crystal, symmetry, system, method, theoretical band gap Eg in the photovoltaic cell [eV]
monoclinic Ga2 N4 Sn1 Zn1, Pc, -, "HSE06, with r2SCAN's spin-orbit correction", 2.14
tetragonal ordered Mg₀.₅Cd₀.₅Te, P4̄m2, "light: lamp, lifetime: 1, gap: G0W0, bands: semilocal", "G₀W₀@r2SCAN, with r2SCAN's spin-orbit correction", 2.53